First-principles data

ordered TiGe0.75Si0.25 (P21/m), (014) surface plane | r²SCAN (remark: on (014), next to Si and Ti) | activation barrier E_a for dissociative adsorption of N2(g) calculated with the r2SCAN functional 0.59 eV